Calculated properties

1. InAlN2 (R-3m): RPBE unit cell volume (hexagonal axes) 130.2 Å³, number of atoms in the cell 12
2. K3USb3Se8 (R-3m): r2SCAN+rVV10 volume of the conventional unit cell (hexagonal axes, 45 atoms) 1383 Å³
3. WRh2Ni (I4/mmm): PET-OMat-S (machine-learned potential) volume of the unit cell 109.4 Å³, number of formula units Z 2
4. Ba2LaAsO6 (C2/m): PBEsol+D3 volume of the unit cell 292.8 Å³, number of formula units Z 2
5. Y2CoGe6 (Cmmm): r2SCAN cell volume V 345.1 Å³, number of atoms in the cell 18, volume per atom 19.17 Å³
6. CdIn2TiO6 (R3): r2SCAN volume of the unit cell (hexagonal axes, Z = 3) 364.5 Å³
7. Ca3PbI8 (P-3m1): PET-MAD-S 1.6+D3(BJ) (machine-learned potential) unit-cell volume (Z = 1) 486.5 Å³
8. lanthanum copper oxysulfide (P4/nmm): r2SCAN volume of the unit cell 135.2 Å³, number of formula units Z 2
9. SnBi4S7 (Cm): PBEsol unit cell volume 601.6 Å³, number of atoms in the cell 24
10. Pd2Pt7Te8 (R3m): r2SCAN+rVV10 volume of the conventional unit cell (hexagonal axes) 1142 Å³, number of atoms in the cell 51
11. fluorite-type Al2Cu (Fm-3m): r2SCAN unit cell volume 188.3 Å³, number of formula units Z 4
12. ZrCoC (P-62m): PBEsol cell volume V (9 atoms) 99.45 Å³, volume per atom 11.05 Å³
13. YAlO3 (R-3c): optB88-vdW unit cell volume (hexagonal axes, Z = 6) 307.1 Å³, volume per atom 10.24 Å³
14. NiAs-type platinum monobismuthide: vdW-DF-cx unit cell volume 91.12 Å³, number of atoms in the cell 4, volume per atom 22.78 Å³
15. La3Fe2Ni13 (Cmmm): r2SCAN volume of the conventional unit cell (Z = 2) 514.4 Å³
16. Pb5SiC2 (R3m): BLYP unit-cell volume (hexagonal axes, 24 atoms) 739.3 Å³
17. HfVS4 (Pc): MACE-MPA-0 (machine-learned potential) conventional cell volume (Z = 2) 215.9 Å³, volume per atom 17.99 Å³
18. Fr2PI5 (I4mm): HSE06 unit-cell volume (16 atoms) 820.3 Å³, volume per atom 51.27 Å³
19. MnSb3 (Im-3): r2SCAN unit cell volume (32 atoms) 818.2 Å³
20. CaIrPd (Imma): PET-OMAD-S (machine-learned potential) unit cell volume (12 atoms) 214.0 Å³
21. Nb2WMo (Fm-3m): SevenNet-0 (machine-learned potential) cell volume (16 atoms) 272.3 Å³
22. niobium trialuminide (Pm-3m): PBEsol unit-cell volume 62.38 Å³, number of atoms in the cell 4
23. MnV2O5 (P-1): r2SCAN+U volume of the conventional unit cell 195.2 Å³, number of atoms in the cell 16, volume per atom 12.20 Å³
24. CrCo2B4 (Immm): PBEsol unit cell volume 104.5 Å³, number of formula units Z 2
25. dititanium carbide (Cmcm): GFN1-xTB (tight binding) (remark: doubtful: it relaxed to a cell whose proportions differ from the given one's by over 8%) unit-cell volume 152.7 Å³, number of formula units Z 4
26. MnNi7 (Cmmm): PBEsol cell volume 169.6 Å³, number of atoms in the cell 16
27. Sr3AlP3 (Pnma): r2SCAN+rVV10 unit cell volume 730.0 Å³, number of atoms in the cell 28
28. PdPtLiZn (I4/mmm): HSE06 volume of the conventional unit cell (16 atoms) 216.0 Å³
29. SrCaSn (F-43m): LDA volume of the conventional unit cell (Z = 4) 438.9 Å³
30. NaNbWO6 (R3): r2SCAN unit cell volume (hexagonal axes) 344.8 Å³, number of formula units Z 3
31. Hg-1212 (Hg1212): r2SCAN volume of the conventional unit cell (12 atoms) 191.5 Å³
32. La3CuO6 (P2/m): r2SCAN volume of the unit cell 148.4 Å³, number of atoms in the cell 10